Simulation summary

Ba₄PaIr₃O₁₂ (R-3m)
functional: HSE06 hybrid DFT
calculated lowest direct bandgap: 1.87 eV
calculated band-gap energy (incl. SOC): 1.55 eV
calculated smallest same-k valence-to-conduction gap with SOC: 1.66 eV